First-principles data

formula  space group  case  theory  remark  result
LiTaO3  P213  electrons  r2SCAN + SOC  -  (PF/τ)_max (300 K) 18 ×10¹⁰ W/(m K² s); (PF/τ)_max (600 K) 37 ×10¹⁰ W/(m K² s); (PF/τ)_max (900 K) 47 ×10¹⁰ W/(m K² s)
Bi2NiO5  I4/mmm, no. 139  -  r2SCAN+U+rVV10  -  V/N 11.9 Å3/atom
ordered ZrAsTe0.5Se0.5  Imm2, no. 44  -  r²SCAN  -  resistivity–mean free path product along the worst axis 796 ×10⁻¹⁶ Ω m²
8H-zinc sulphide  -  -  r2SCAN+rVV10  -  flatness of the equilibrium crystal shape 1
Ag5SbO5  C2/m, no. 12  -  r²SCAN  elastically unstable  elastic stiffness C46 -6.7 GPa
InSe2  C2/m, no. 12  -  r2SCAN, of the electrons alone, at long wavelengths  -  double refraction 0.223; optical index n 3.041
Cu4Mg2V6O21  P1  -  r²SCAN  -  E_hull 6 meV per atom; cohesive energy E_c 5.41 eV per atom; mass per unit volume 3.57 g cm⁻³
bilayer Li2WSe4  -  -  r2SCAN+rVV10  -  normal traction–separation stiffness 30.2 GPa/nm; shear stiffness 20.2 GPa/nm; gap between the layers' outermost nuclei 2.35 Å